{"compound": "UAsTe", "space_group": "P4/nmm, no. 129", "method": "r2SCAN+rVV10", "interband ε_2 at 3 eV": 11, "interband ε_2 at 5 eV": 9.7}
{"compound": "Mn₂VGe", "space_group": "Fm3̄m, no. 225", "method": "DFT-r2SCAN", "net magnetization [T]": 1.03, "spin polarization of the density of states at the Fermi level [%]": 46}
{"compound": "Ca2MgH6", "space_group": "P-3m1", "method": "r2SCAN + spin-orbit coupling", "bandgap (r2SCAN, SOC included) [eV]": 2.49}
{"compound": "Ac₃InGa₅O₁₄", "space_group": "P321, no. 150", "method": "DFT-r2SCAN", "total spin moment M_spin with spin–orbit coupling (SOC) [μB per formula unit]": 0.97}